When NiCu4Au [#12] is calculated with r2SCAN, the elastic constant (C46) is -8.2 GPa.
We ran r2SCAN on NbV2Pd6 [#12] and found that its magnetic moment is 0.00 μB/atom.
When TaGe [P213] is calculated with PBEsol + SOC, the superconducting temperature at other mu star (0.10) is 0.13 K and the superconducting temperature at other mu star (0.16) is 0.00 K.
We ran r2SCAN on Cs3Au3Ga [#12] and found that its states at the Fermi level is 0.38 per eV per atom.
We ran r2SCAN on InRu2O6 [P42/mnm] and found that its bulk modulus is 228 GPa.
We ran LDA on WRhCoCu [F-43m] (on the lattice of NbRhCoCu) and found that its density of states within about 0.2 eV of the Fermi level is 0.986 states/eV per atom, its mean Fermi velocity is 2.107 10⁵ m/s and its largest spin moment on one atom is 0.000 μB.
We ran r2SCAN+rVV10 on C7H4S3 [#15] and found that its nearest neighbours (C–H) is 1.08 Å, its nearest neighbours (C–C) is 1.38 Å and its nearest neighbours (C–S) is 1.66 Å.
When BaAg2S2 [#164] is calculated with r2SCAN, the electron effective mass is 0.23 m_e.
When SrMgSe2 [#160] is calculated with PET-MAD-S 1.6 (machine-learned potential), the lowest optical phonon at the zone centre (negative if imaginary) is 102.2 cm⁻¹.
We ran r2SCAN on ilmenite-type CaSnO3 (+2.25% shear strain between [1-100] and [11-20]) and found that its mean distance to the nearest neighbour is 2.105 Å, its shortest distance from O to its first shell of neighbours is 2.055 Å and its longest distance from O to its first shell of neighbours is 2.474 Å.
We ran r2SCAN on VFe3Co [#11] and found that its magnetic moment is 1.62 μB/atom.
When Cmcm TiSi2(010)/I4/m Zr5Te4(110) is calculated with r2SCAN+rVV10, the work of separation is 1.63 J/m², the shortest distance across is 2.65 Å and the contact potential is 0.526 eV.
We ran r2SCAN on La4Rh2Pd [#122] and found that its bulk modulus is 59 GPa.
When Sr4NiPtCu2P4 [Imm2] (-1% biaxial strain in the (001) plane) is calculated with r2SCAN, the density of states within about 0.4 eV of the Fermi level is 0.308 states/eV per atom, the energy relative to the unstrained cell is 2.071 meV/atom and the mean in-plane stress, positive in tension is -1.558 GPa.
When the point defect Hf(Ac) in AcCl3 [#176] is calculated with r2SCAN+rVV10 with HSE06 band edges (remark: further charges may be stable), the transition level above valence band (+1/0) is 3.98 eV, the transition level below conduction band (+1/0) is 2.40 eV, the transition level above valence band (0/-1) is 5.48 eV, the transition level below conduction band (0/-1) is 0.89 eV, the transition level above valence band (-1/-2) is 6.06 eV and the transition level below conduction band (-1/-2) is 0.31 eV.
We ran r2SCAN on Gd3O4Cl [#63] and found that its field gradient Vzz (Cl) is -3.94 ×10²¹ V/m², its field gradient's asymmetry (Cl) is 0.69, its quadrupole coupling size (Cl) is 7.79 MHz and its highest NQR line (Cl) is 4.20 MHz.
We ran r2SCAN on ZrNiCu2 [#12] and found that its volume is 13.7 Å³/atom.
When BaHo2CuO5 [#62] (at 600 K) is calculated with r2SCAN, the cubic forces at classical thermal displacements percent of harmonic is 21, the four phonon percent of heat carrying phonons scattering is 10 and the tunnelling percent of conductivity is 25.
When Fr3Ag2F9 [#164] is calculated with r2SCAN, the mean Bader basin volume (Fr) is 37.0 Å³, the mean Bader basin volume (Ag) is 12.6 Å³ and the mean Bader basin volume (F) is 15.3 Å³.
We ran r2SCAN+U on the point defect Vac(O)⁰ in VMoO5 [#8] (site 2a at 0.92 0 0.62, O-rich) and found that its formation energy is 2.11 eV.
We ran r2SCAN on the (001) surface plane of Hf2TaPt6 [#123] and found that its surface energy is 2.02 J/m2.
When Rh4InAs3 [#44] is calculated with r2SCAN, the band centre from the Fermi level (filled shells, As 4s) is -12.13 eV, the electrons per atom (filled shells, As 4p) is 3.3 and the band centre from the Fermi level (filled shells, As 4p) is -4.67 eV.
We ran r2SCAN on Ca5Ti2N6 [#2] and found that its gap slope with pressure is 26.8 meV/GPa, its computed gap slope with log volume is -2.51 eV, its computed least direct gap slope with log volume is -3.49 eV and its hydrostatic bulk modulus is 93.6 GPa.
We ran r2SCAN on Dy2Cu(SO4)2(TeO3)2 [P-1] and found that its isochoric specific heat at 298 K is 0.397 J/(g K).
When FrMn(SeO4)2 [#12] is calculated with r2SCAN+U shifted to the HSE06 gap, the refractive index at long wavelengths is 1.74, the electronic permittivity is 3.03, the refractive index at 589 nm is 1.78, the birefringence at long wavelengths is 0.087, the birefringence at 589 nm is 0.105 and the Abbe number is 24.
When Ca2InSi2 [#127] is calculated with r2SCAN, the resistivity times mean free path along worst axis is 25.6 ×10⁻¹⁶ Ω m².
When the point defect F(O) in celsian-type BaAl2Ge2O8 (site 8f at 0.05 0.12 0.99) is calculated with r2SCAN with HSE06 band edges, the transition level above valence band (+1/-1) is 4.02 eV and the transition level below conduction band (+1/-1) is 1.90 eV.
We ran r2SCAN on the (010) surface plane of Sr2ZnPBi [#11] (4.5 Å film) and found that its surface energy is 0.70 J/m2.
When CdSnS [P3m1] (+2.4% biaxial strain in the (0001) plane) is calculated with PBEsol, the computed band gap is 0.00 eV.
We ran r2SCAN on TiIr5 [#65] and found that its states at Fermi level with spin-orbit coupling is 0.80 per eV per atom and its cohesive energy with spin-orbit coupling is 6.59 eV/atom.
We ran r2SCAN and r2SCAN+rVV10 on TeF4 [#19] (remark: signs depend on the cell's orientation) and found that its ions' part of the Pockels coefficient (r63) is 0.58 pm/V, its ions' part of the Pockels coefficient (r52) is 0.41 pm/V and its ions' part of the Pockels coefficient (r41) is 0.28 pm/V.
When Sr6Ir(CN2)2N3 [#18] is calculated with r2SCAN, the sizes of spin moments (with spin-orbit coupling, Ir) is 0.65 μB.